Calculated properties

r2SCAN+rVV10 run on promethium rhodium bromide Pm7RhBr12 in No. 148 finished: volume of the conventional unit cell (hexagonal axes) = 1945 Å³, number of atoms in the cell = 60
r²SCAN run on Ca2Pt2Sb in C2/c finished: unit cell volume (20 atoms) = 446.0 Å³
r²SCAN run on monoclinic hafnium oxide in No. 14 finished: unit cell volume (Z = 4) = 138.4 Å³
HSE run on BaCaTiSnO6 in F-43m finished: unit cell volume = 508.7 Å³, number of formula units Z = 4
AM05 run on CdO in Fm-3m finished: conventional cell volume = 104.5 Å³, number of formula units Z = 4, volume per atom = 13.06 Å³
WC run on Cd3STe2 in No. 164 finished: unit cell volume = 148.2 Å³, number of atoms in the cell = 6
PET-MAD-S 1.6 (machine-learned potential) run on Nb6CuP2 in P-62m finished: unit-cell volume (Z = 1) = 144.1 Å³
r²SCAN run on intermetallic Zn3Al in No. 221 finished: unit-cell volume = 59.48 Å³, number of formula units Z = 1